WC gives B2 MgY a cell volume V (Z = 1) of 53.16 Å³.
PBEsol predicts that MnFeCo$_{6}$ (Cmmm) (remark: doubtful) has a unit cell volume of 165.5 Å³ and a number of atoms in the cell of 16.
r2SCAN predicts that Li3Mn2NpSe6 (C2/m) has a cell volume of 499.4 Å³ and a number of atoms in the cell of 24.
r²SCAN+D4 predicts that AgSbTe$_{3}$ (R$\bar{3}$m) has a volume of the unit cell (hexagonal axes) of 853.2 Å³, a number of atoms in the cell of 30 and a volume per atom of 28.44 Å³.
PET-OMat-S (machine-learned potential) predicts that Be$_{3}$Mn (Pm$\bar{3}$m) has a volume of the conventional unit cell (4 atoms) of 34.44 Å³.
r2SCAN gives potassium peroxydicarbonate (R$\bar{3}$c) a unit cell volume (hexagonal axes) of 524.8 Å³ and a number of formula units Z of 6.
r2SCAN predicts that Sr2CeNb2N6 (I4/mmm) has a unit cell volume (22 atoms) of 328.2 Å³ and a volume per atom of 14.92 Å³.
HSE06 gives La$_{4}$SbP$_{2}$Se (P2/m) a unit cell volume (Z = 1) of 235.5 Å³ and a volume per atom of 29.43 Å³.
BLYP gives LaAu$_{3}$B (Pm$\bar{3}$m) a unit cell volume (5 atoms) of 103.8 Å³.
PBEsol predicts that Sc$_{3}$GeS$_{2}$ (P6$_{3}$22) has a volume of the conventional unit cell (Z = 4) of 441.8 Å³ and a volume per atom of 18.41 Å³.
LAK predicts that K3AgAu2As2 (C2/m) has a unit-cell volume of 470.0 Å³ and a number of atoms in the cell of 16.
r²SCAN+rVV10 gives violet tungsten oxide (P2/m) a unit-cell volume of 877.0 Å³, a number of atoms in the cell of 67 and a volume per atom of 13.09 Å³.
r2SCAN gives Sc$_{8}$Te$_{3}$S (I4mm) a cell volume of 600.5 Å³ and a number of formula units Z of 2.
PBEsol gives LaPdP (F$\bar{4}$3m) a unit cell volume (12 atoms) of 265.9 Å³ and a volume per atom of 22.16 Å³.
r2SCAN gives Ga$_{2}$ZrO$_{5}$ (C2/m) a volume of the unit cell (32 atoms) of 385.9 Å³ and a volume per atom of 12.06 Å³.
r2SCAN predicts that La$_{2}$Ac$_{2}$AlN$_{3}$ (I4mm) has a conventional cell volume (16 atoms) of 353.1 Å³.
r2SCAN predicts that KAgHfTe3 (P21/m) has a unit cell volume of 376.4 Å³ and a number of atoms in the cell of 12.
r2SCAN predicts that NiAlO$_{3}$ (P$\bar{1}$) has a volume of the unit cell (10 atoms) of 88.20 Å³.
r²SCAN+D3(BJ) predicts that Al2Te5 (Cmc21) has a unit cell volume (28 atoms) of 920.5 Å³.
r2SCAN gives BaHfAs$_{2}$O$_{8}$ (C2/m) a unit cell volume of 380.1 Å³ and a number of formula units Z of 2.
SevenNet-0 (machine-learned potential) gives MgCrFe2B4 (Pmmm) a conventional cell volume of 70.50 Å³ and a number of formula units Z of 1.
r2SCAN predicts that In4GaSb2As3 (Cm) has a unit-cell volume of 596.4 Å³ and a number of atoms in the cell of 20.
r2SCAN gives KTi6Sb8 (P6/mmm, #191) a cell volume of 387.9 Å³ and a number of formula units Z of 1.
r2SCAN predicts that CaGe$_{3}$ (I4/mmm) has a cell volume (32 atoms) of 665.0 Å³.